HSE06 run on AuCeFrS3 (No. 63) finished: calculated minimum direct band gap = 1.88 eV, calculated electronic band gap Eg with SOC included = 1.56 eV, calculated minimum direct band gap with spin-orbit coupling = 1.69 eV
r²SCAN run on Li2MgCdP2 (P-4m2) finished: r2SCAN Boltzmann-transport lattice thermal conductivity κl along the best-conducting direction at 300 K = 4.05 W/(m K)
r²SCAN run on Ba4F6O (No. 137), temp. 300 K finished: median phonon mean free path for heat conduction = 54 nm, thermal-conductivity-weighted median phonon group velocity = 2.0 km/s, median phonon scattering time for heat-carrying modes = 20 ps
r²SCAN run on Al9Ca3Ga2 (No. 71) finished: calculated band gap = 0.00 eV
r2SCAN+D3(BJ) run on platinum diselenide (PtSe2) (No. 166) finished: elastic stiffness c33 = 38.35 GPa, elastic stiffness c44 = 8.39 GPa, νH = 0.284
r2SCAN+rVV10 shifted to the HSE06 gap run on C18H10O4 (No. 2) finished: refractive index n (λ → ∞) = 2.18, optical dielectric constant = 4.75, long-wavelength Δn = 1.254, birefringence (λ = 589 nm) = 3.964, threshold energy for direct absorption of 1 per micrometer = 2.14 eV, calculated absorption onset relative to the band gap = 0.17 eV
r2SCAN+U run on Bi2NiO6Ti (No. 146) finished: bulk modulus K = 112 GPa
r²SCAN run on NiPd3Ru4Si4 (No. 121) (remark: doubtful) finished: minimum optical phonon frequency ω_min at the Γ point (imaginary modes negative) = 74.53 cm^-1
r2SCAN + spin-orbit coupling run on Ag2In2Se6Si (No. 9), hole-type charge carriers (remark: The undoped crystal's own electrons and holes change the coefficient by 10 μV/K or more up to 10¹⁸ per cm³ at 900 K, and the second set's often at heavier doping and lower temperature too. Those values hang on the gap, and on giving electrons and holes the same relaxation time. r2SCAN usually makes a gap too narrow. HSE06 gives these bands a gap of 1.41 eV) finished: peak thermoelectric power factor per relaxation time at 300 K for a thermopower magnitude of 100 μV/K or more = 5.4 ×10¹⁰ W/(m K² s)
HSE06 run on As2SeTeZr2 (No. 44) finished: calculated electronic band gap Eg with SOC included = 0.00 eV
r²SCAN run on dinickel boride (Ni2B) (No. 70) finished: EFG tensor eigenvalue Vzz for B = 0.67 ×10²¹ V/m², B-site field-gradient asymmetry parameter = 0.19, unsigned quadrupole coupling constant (QCC) of B = 0.661 MHz, highest nuclear quadrupole resonance frequency of boron = 0.333 MHz
vdW-DF3-opt2 run on Ge2O6PbSr (No. 225), +1.5% [111] uniaxial strain finished: volume = 11.5 Å^3/atom
r2SCAN+rVV10 run on sulfur monoxide (SO) (No. 148) finished: total magnetic moment per atom = 0.00 μ_B/atom
r²SCAN run on monoclinic wolframite-type CuWO4 (P2/c), at 300 K finished: 50% thermal conductivity accumulation frequency = 67 cm^-1, 90% thermal conductivity accumulation frequency = 285 cm^-1
r²SCAN run on MgP2Sr2 (No. 36) finished: powder SHG coefficient = 3.64 pm/V, d_max for E(2ω) ∥ E(ω) = 6.25 pm/V, Miller coefficient = 0.018 pm/V
r²SCAN run on MoFe6Al5 (Immm) finished: formation energy = -0.14 eV atom⁻¹
HSE06 run on Os2Sn3 (No. 60) finished: calculated minimum direct band gap = 0.69 eV, calculated electronic band gap Eg with SOC included = 0.64 eV
r2SCAN+rVV10 run on Fr2I6KLu (No. 225) finished: Lu–I nearest-neighbor distance = 2.94 Å, K–I nearest-neighbor distance = 3.27 Å, Fr–I nearest-neighbor distance = 4.40 Å
r²SCAN run on Nb8Ga (Fmmm) finished: formation energy = -0.06 eV atom⁻¹
r2SCAN+rVV10 shifted to the HSE06 gap run on epsilon-gallium telluride (No. 187) finished: calculated absorption onset relative to the band gap = 0.89 eV, threshold energy for direct absorption of 10 per micrometer = 2.91 eV, direct absorption coefficient at 589 nm = 1.2 per μm, ideal PCE at 0.5 μm absorber thickness (direct transitions only) = 14.2 %
r²SCAN run on Sr2Pt2Zn (Immm) finished: occupation n_5d per Pt atom = 9.4, centroid of the occupied Pt 5d PDOS (EF = 0) = -3.06 eV, occupation n_3d per Zn atom = 10, centroid of the occupied Zn 3d PDOS (EF = 0) = -7.38 eV
r2SCAN+rVV10 run on AgCl8H2Sb (No. 12) finished: 44 component of the elastic stiffness tensor in Voigt notation = 6.6 GPa, 55 component of the elastic stiffness tensor in Voigt notation = 8.0 GPa, 66 component of the elastic stiffness tensor in Voigt notation = 8.8 GPa, 15 component of the elastic stiffness tensor in Voigt notation = -0.7 GPa, 25 component of the elastic stiffness tensor in Voigt notation = -0.6 GPa, 35 component of the elastic stiffness tensor in Voigt notation = 0.3 GPa
r²SCAN run on CoNi3Al4 (P4/mmm) finished: Co–Al nearest-neighbor distance = 2.45 Å, Ni–Al nearest-neighbor distance = 2.48 Å
r2SCAN+rVV10 run on C2H12Cl4N4O2OsS2 (No. 81) finished: H–Cl nearest-neighbor distance = 2.40 Å